We ran r2SCAN+U on monoclinic Mg₂Na₃NpO₆ in C2/m, monoclinic and found that its cell volume per atom is 11.8 Å3/atom. When Mg3ZnO2S2 in Pmm2 is calculated with HISS, the cell volume per atom is 13.5 Å3/atom. We ran MACE-MPA-0 (machine-learned potential) on orthorhombic CoMnNiPt in Pmmm, orthorhombic ((001) plane strained biaxially by +0.75%) and found that its cell volume per atom is 13.0 Å3/atom. We ran DFT (r2SCAN) on Eu2Pt2In in C2/c and found that its cell volume per atom is 23.8 Å3/atom. We ran PET-MAD-S 1.6 (machine-learned potential) on cubic AuLiTe in F4̄3m, cubic and found that its cell volume per atom is 22.5 Å3/atom. When trigonal F₆KNp in P3̄1c, trigonal is calculated with DFT (r2SCAN), the cell volume per atom is 20.0 Å3/atom. We ran DFT (LDA) on hexagonal B₂Nb in P6₃/mmc, hexagonal and found that its cell volume per atom is 9.5 Å3/atom. We ran DFT (PBEsol) on Cs2Na2Cd2Te3Se in C2 and found that its cell volume per atom is 33.8 Å3/atom. When Ca4Pd2Pt in R-3m is calculated with DFT (r2SCAN), the cell volume per atom is 24.5 Å3/atom. When tetragonal In₃PdZn₄ in P4/mmm, tetragonal is calculated with DFT (PBEsol), the cell volume per atom is 18.2 Å3/atom. When tetragonal Co₅Sc₂Si₂Sn in P4/mbm, tetragonal is calculated with DFT (r2SCAN), the cell volume per atom is 13.8 Å3/atom. When Sr4BiAsO in I4mm is calculated with r2SCAN+rVV10, the cell volume per atom is 29.5 Å3/atom. We ran DFT (PBEsol) on tetragonal AsMnOSc in P4/nmm, tetragonal ((001) plane strained biaxially by -0.5%) and found that its cell volume per atom is 13.6 Å3/atom. We ran r2SCANh on monoclinic As₁₅AtCuGa₁₅ in Cm, monoclinic and found that its cell volume per atom is 23.1 Å3/atom. When Ir8Ni in I4/mmm is calculated with MACE-MPA-0 (machine-learned potential), the cell volume per atom is 14.1 Å3/atom. We ran DFT (r2SCAN) on monoclinic Ba₂Fe₂Ge₂N in C2/m, monoclinic and found that its cell volume per atom is 22.4 Å3/atom.